Calculated properties

Task: estimate the DFT (r2SCAN) result for NbB3 [C2/c].
Answer: CIELAB lightness L* 79, CIELAB a* 0.00, yellowness (b*) 7 and CIE 1976 a,b chroma 7

Q: What does DFT (r2SCAN) give for Pt3PdLa2Sb4 [P-4m2]?
A: The CIELAB lightness L* is 77, the CIELAB a* is -4, the yellowness (b*) is 4 and the CIE 1976 a,b chroma is 6.

Q: What does DFT (r2SCAN) give for SnZnMg5 [P4/mmm]?
A: The CIELAB lightness L* is 88, the CIELAB a* is 0.00, the yellowness (b*) is -3 and the CIE 1976 a,b chroma is 3.

Task: estimate the DFT (r2SCAN) result for LaHfPd6 [P4/mmm].
Answer: CIELAB lightness L* 81, CIELAB a* -3, yellowness (b*) 0.00 and CIE 1976 a,b chroma 3

Q: What does DFT (r2SCAN) give for BaIn [I4/mmm]?
A: The CIELAB lightness L* is 74, the CIELAB a* is 7, the yellowness (b*) is 4 and the CIE 1976 a,b chroma is 8.

Task: estimate the DFT (r2SCAN) result for Sn6InMg [P4/mmm].
Answer: CIELAB lightness L* 94, CIELAB a* 0.00, yellowness (b*) 0.00 and CIE 1976 a,b chroma 0.00

Task: estimate the DFT (r2SCAN) result for Rh3ZnIn2 [P4/mmm].
Answer: CIELAB lightness L* 78, CIELAB a* 0.00, yellowness (b*) 3 and CIE 1976 a,b chroma 3

Q: What does DFT (r2SCAN) give for Ca3Ag4In [P4/mmm]?
A: The CIELAB lightness L* is 87, the CIELAB a* is -1, the yellowness (b*) is 2 and the CIE 1976 a,b chroma is 2.

Task: estimate the DFT (r2SCAN) result for ZrPd14Ag [P4/mmm].
Answer: CIELAB lightness L* 83, CIELAB a* 3, yellowness (b*) 3 and CIE 1976 a,b chroma 4

Q: What does DFT (r2SCAN) give for Pt4Pd3Ta2 [C2/m]?
A: The CIELAB lightness L* is 79, the CIELAB a* is 0.00, the yellowness (b*) is 1 and the CIE 1976 a,b chroma is 1.

Q: What does DFT (r2SCAN) give for AlMg2Si2 [P-1]?
A: The CIELAB lightness L* is 79, the CIELAB a* is 0.00, the yellowness (b*) is -5 and the CIE 1976 a,b chroma is 5.

Q: What does DFT (r2SCAN) give for Al2Zn2AgCa [P-3m1]?
A: The CIELAB lightness L* is 85, the CIELAB a* is -1, the yellowness (b*) is 8 and the CIE 1976 a,b chroma is 8.

Task: estimate the DFT (r2SCAN) result for GaNi8La3 [R3m].
Answer: CIELAB lightness L* 79, CIELAB a* 0.00, yellowness (b*) 2 and CIE 1976 a,b chroma 2

Q: What does DFT (r2SCAN) give for ZnPt2Sc3 [P-3m1]?
A: The CIELAB lightness L* is 68, the CIELAB a* is 10, the yellowness (b*) is 19 and the CIE 1976 a,b chroma is 21.

Q: What does DFT (r2SCAN) give for Sc3Ru [Immm]?
A: The CIELAB lightness L* is 75, the CIELAB a* is -4, the yellowness (b*) is 0.00 and the CIE 1976 a,b chroma is 4.

Q: What does DFT (r2SCAN) give for BiPd3P [Pnma]?
A: The CIELAB lightness L* is 80, the CIELAB a* is 2, the yellowness (b*) is 3 and the CIE 1976 a,b chroma is 4.

Task: estimate the DFT (r2SCAN) result for CrMo4Nb3 [P4/mmm].
Answer: CIELAB lightness L* 83, CIELAB a* 1, yellowness (b*) 3 and CIE 1976 a,b chroma 4

Task: estimate the DFT (r2SCAN) result for PtIrCo6 [P-6m2].
Answer: CIELAB lightness L* 86, CIELAB a* -1, yellowness (b*) -1 and CIE 1976 a,b chroma 1

Task: estimate the DFT (r2SCAN) result for BiMg4SbN [Cmcm].
Answer: CIELAB lightness L* 59, CIELAB a* -4, yellowness (b*) -11 and CIE 1976 a,b chroma 11

Q: What does DFT (r2SCAN) give for Ir4LaCaSi4 [P4/mmm]?
A: The CIELAB lightness L* is 72, the CIELAB a* is 3, the yellowness (b*) is 6 and the CIE 1976 a,b chroma is 6.

Q: What does DFT (r2SCAN) give for Ti4CON2 [P2/m]?
A: The CIELAB lightness L* is 78, the CIELAB a* is 4, the yellowness (b*) is 24 and the CIE 1976 a,b chroma is 24.

Task: estimate the DFT (r2SCAN) result for Ru4MgSi3 [P4/mmm].
Answer: CIELAB lightness L* 64, CIELAB a* -3, yellowness (b*) -10 and CIE 1976 a,b chroma 11

Q: What does DFT (r2SCAN) give for AlCuPdLa [R3m]?
A: The CIELAB lightness L* is 76, the CIELAB a* is 6, the yellowness (b*) is 6 and the CIE 1976 a,b chroma is 9.

Task: estimate the DFT (r2SCAN) result for Ti2WFe5B2 [P4/mbm].
Answer: CIELAB lightness L* 83, CIELAB a* -2, yellowness (b*) 1 and CIE 1976 a,b chroma 2

Task: estimate the DFT (r2SCAN) result for RuNi3Y2 [R-3m].
Answer: CIELAB lightness L* 81, CIELAB a* 1, yellowness (b*) 2 and CIE 1976 a,b chroma 2

Task: estimate the DFT (r2SCAN) result for InGa2Al2 [P4/mbm].
Answer: CIELAB lightness L* 97, CIELAB a* 0.00, yellowness (b*) 0.00 and CIE 1976 a,b chroma 0.00

Q: What does DFT (r2SCAN) give for AgSc3O [Pm-3m]?
A: The CIELAB lightness L* is 77, the CIELAB a* is -13, the yellowness (b*) is 8 and the CIE 1976 a,b chroma is 16.

Q: What does DFT (r2SCAN) give for Al5Rh2Zr [I4/mmm]?
A: The CIELAB lightness L* is 76, the CIELAB a* is 2, the yellowness (b*) is -1 and the CIE 1976 a,b chroma is 2.

Task: estimate the DFT (r2SCAN) result for VZnAl2 [P4/mmm].
Answer: CIELAB lightness L* 75, CIELAB a* 3, yellowness (b*) 2 and CIE 1976 a,b chroma 4

Task: estimate the DFT (r2SCAN) result for CoMoHf2 [P4/mmm].
Answer: CIELAB lightness L* 76, CIELAB a* -1, yellowness (b*) 3 and CIE 1976 a,b chroma 3

Q: What does DFT (r2SCAN) give for Sn2Au2Mg2Ba [R-3m]?
A: The CIELAB lightness L* is 73, the CIELAB a* is -1, the yellowness (b*) is -5 and the CIE 1976 a,b chroma is 5.

Task: estimate the r2SCAN+rVV10 result for TiTeSe [P2/m].
Answer: CIELAB lightness L* 66, CIELAB a* 4, yellowness (b*) 2 and CIE 1976 a,b chroma 5